We ran r²SCAN on Ga2Pt4Sr3 in C2/m and found that its nearest neighbours (Pt–Ga) is 2.48 Å and its nearest neighbours (Sr–Pt) is 3.09 Å.